Calculated properties

Au3 In1 Sb2 (space group I4/mmm, No. 139) by DFT (r2SCAN) => energy above hull (E_hull) 30 meV atom⁻¹, cohesive energy Ec 3.06 eV per atom, D(EF) 0.38 per eV per atom, bare Sommerfeld coefficient 5.40 mJ/(mol K²), density ρ 11.32 g/cm^3, ΔEf with SOC -0.095 eV per atom
Fe6 Ge6 Tb1 (space group Cmcm, No. 63) by DFT (r2SCAN) => energy above hull (E_hull) 2 meV atom⁻¹, D(EF) 0.35 per eV per atom, bare Sommerfeld coefficient 10.8 mJ/(mol K²), density ρ 8.32 g/cm^3, net magnetisation without the 4f contribution 0.00 μB per formula unit
Sc1 Ti2 Zr3 (space group P-62m, No. 189) by DFT (r2SCAN) => energy above hull (E_hull) 68 meV atom⁻¹, cohesive energy Ec 5.02 eV per atom, D(EF) 0.70 per eV per atom, bare Sommerfeld coefficient 9.84 mJ/(mol K²), density ρ 5.26 g/cm^3
Ag3 Ba4 In1 (space group Pmm2, No. 25) by DFT (r2SCAN) => energy above hull (E_hull) 28 meV atom⁻¹, cohesive energy Ec 2.71 eV per atom, D(EF) 0.62 per eV per atom, bare Sommerfeld coefficient 11.68 mJ/(mol K²), density ρ 5.45 g/cm^3
Ga7 Mg2 Zn2 (space group C2/m, No. 12) by DFT (r2SCAN) => energy above hull (E_hull) 115 meV atom⁻¹, cohesive energy Ec 2.36 eV per atom, D(EF) 0.30 per eV per atom, bare Sommerfeld coefficient 7.8 mJ/(mol K²), density ρ 5.55 g/cm^3
Pt1 Sc2 Zn1 (space group P4/mmm, No. 123) by DFT (r2SCAN) => energy above hull (E_hull) 8 meV atom⁻¹, cohesive energy Ec 4.69 eV per atom, D(EF) 0.54 per eV per atom, bare Sommerfeld coefficient 5.04 mJ/(mol K²), density ρ 8.06 g/cm^3, ΔEf with SOC -0.873 eV per atom
KCoRuP2 (space group I-4m2) by DFT (r2SCAN) => energy above hull (E_hull) 0.0 meV atom⁻¹, cohesive energy Ec 4.40 eV per atom, D(EF) 0.32 per eV per atom, bare Sommerfeld coefficient 3.80 mJ/(mol K²), density ρ 4.56 g/cm^3
La2Si3 (space group P-1) by DFT (r2SCAN) => energy above hull (E_hull) 58 meV atom⁻¹, cohesive energy Ec 5.08 eV per atom, D(EF) 0.46 per eV per atom, bare Sommerfeld coefficient 5.40 mJ/(mol K²), density ρ 4.98 g/cm^3
Ti2NbTe (space group P4/mmm) by DFT (r2SCAN) => energy above hull (E_hull) 65 meV atom⁻¹, cohesive energy Ec 4.90 eV per atom, D(EF) 0.67 per eV per atom, bare Sommerfeld coefficient 6.32 mJ/(mol K²), density ρ 7.19 g/cm^3, ΔEf with SOC -0.372 eV per atom
Ti2Ni2Sn (space group P42/mnm) by DFT (r2SCAN) => energy above hull (E_hull) 13 meV atom⁻¹, cohesive energy Ec 4.88 eV per atom, D(EF) 0.46 per eV per atom, bare Sommerfeld coefficient 5.40 mJ/(mol K²), density ρ 7.51 g/cm^3, ΔEf with SOC -0.495 eV per atom
As1 Pd5 (space group C2/m, No. 12) by DFT (r2SCAN) => energy above hull (E_hull) 0.0 meV atom⁻¹, cohesive energy Ec 4.17 eV per atom, D(EF) 0.49 per eV per atom, bare Sommerfeld coefficient 6.96 mJ/(mol K²), density ρ 11.12 g/cm^3; vs measured: As1 Pd5 (monoclinic): density = 11.37 g/cm³ (single crystal, calculated from X-ray cell, X-ray diffraction)
Nb4FeNi (space group P4/mcc) by DFT (r2SCAN) => energy above hull (E_hull) 34 meV atom⁻¹, cohesive energy Ec 5.90 eV per atom, D(EF) 0.90 per eV per atom, bare Sommerfeld coefficient 12.66 mJ/(mol K²), density ρ 8.55 g/cm^3
Cs1 Pu1 Te3 Tl1 (space group P21/m, No. 11) by r2SCAN+rVV10 => energy above hull (E_hull) 66 meV atom⁻¹, cohesive energy Ec 3.40 eV per atom, D(EF) 0.37 per eV per atom, bare Sommerfeld coefficient 5.28 mJ/(mol K²), density ρ 6.74 g/cm^3, ΔEf with SOC -1.005 eV per atom
Co4 Hf1 Zn1 (space group F-43m, No. 216) by DFT (r2SCAN) => energy above hull (E_hull) 9 meV atom⁻¹, cohesive energy Ec 4.63 eV per atom, D(EF) 1.11 per eV per atom, bare Sommerfeld coefficient 15.72 mJ/(mol K²), density ρ 10.37 g/cm^3, ΔEf with SOC -0.177 eV per atom
Nb1 O6 Sr2 Ti1 (space group P4/mmm, No. 123) by r2SCAN+U => energy above hull (E_hull) 5 meV atom⁻¹, D(EF) 0.21 per eV per atom, bare Sommerfeld coefficient 4.9 mJ/(mol K²), density ρ 5.43 g/cm^3
Cu3 Ga3 Pd1 (space group P63/m, No. 176) by DFT (r2SCAN) => energy above hull (E_hull) 61 meV atom⁻¹, cohesive energy Ec 3.68 eV per atom, D(EF) 0.23 per eV per atom, bare Sommerfeld coefficient 3.85 mJ/(mol K²), density ρ 8.92 g/cm^3